Simulation summary

When a sheet of PtS2 (space group P63mc) (2 layers) is calculated with r²SCAN+D3(BJ), the cleavage energy is 0.43 J/m².